Computed values

Crystal  Space group  Case  Functional  Remark  Formation energy (EF = Eg/2) [eV]
monoclinic GaSr₂GeN  No. 11  Cr(Ga) center, defect formation energy minimized over growth conditions  r²SCAN with HSE06 band edges  -  1.95
trigonal Cu₂CaS₂  No. 164  Cuᵢ center, defect formation energy minimized over growth conditions  r²SCAN with HSE06 band edges  -  1.79
4H-silicon carbide  No. 186  Taᵢ center, defect formation energy minimized over growth conditions  r²SCAN with HSE06 band edges  -  10.61
Ba3InSe4Br  I4/mcm  interstitial H, in the growth that favours it most  r²SCAN+rVV10 with HSE06 band edges  -  1.61
CaMgSi  Pnma  Tb on Ca's site, in the growth that favours it most  r²SCAN with HSE06 band edges  -  0.36
tetragonal lanthanum copper oxysulfide  No. 129  Hᵢ center, defect formation energy minimized over growth conditions  r²SCAN with HSE06 band edges  -  2.06
P-copper(I) tetrathiomolybdate  -  Cl(S) center, defect formation energy minimized over growth conditions  r²SCAN+rVV10 with HSE06 band edges  -  1.09
rhombohedral magnesium orthotellurate  No. 146  Al(Mg) center, Wyck. 3a, frac. coords. 0 0 0, most defect-favoring growth limit  r²SCAN with HSE06 band edges  further charges may be stable  0.01